Task: estimate the r2SCAN result for Ca8Mg2Ag [C2/m].
Answer: avg. Bader charge (Ca) 1.10 e, avg. Bader charge (Mg) -2.85 e and avg. Bader charge (Ag) -3.10 e

Q: What does r2SCAN give for Mn6Ga5 [C2/m]?
A: The avg. Bader charge (Mn) is 0.27 e and the avg. Bader charge (Ga) is -0.32 e.

Task: estimate the r²SCAN+rVV10 result for Cs2Li2BaBr6 [C2/m].
Answer: avg. Bader charge (Cs) 0.86 e, avg. Bader charge (Li) 0.89 e, avg. Bader charge (Ba) 1.56 e and avg. Bader charge (Br) -0.85 e

Task: estimate the r2SCAN result for TaW4Mo5 [P4/mmm].
Answer: avg. Bader charge (Ta) 0.63 e, avg. Bader charge (W) -0.07 e and avg. Bader charge (Mo) -0.07 e